DFT results

Q: What does PET-MAD-S 1.6 (machine-learned potential) give for tetragonal N3 Ta4 in I4/mmm?
A: The volume of the conventional unit cell is 165.6 Å³ and the number of atoms in the cell is 14.

Task: estimate the r2SCAN+U result for monoclinic Ca1 F7 Ni1 Y1 in P2₁.
Answer: unit cell volume (80 atoms) 1018 Å³ and volume per atom 12.72 Å³

Task: estimate the HSE06 result for SrPb4 in I4/mmm.
Answer: cell volume V (Z = 2) 357.6 Å³

Task: estimate the GFN1-xTB (tight binding) result for cubic Ge1 Si7 in P-43m.
Answer: conventional cell volume 178.3 Å³ and number of atoms in the cell 8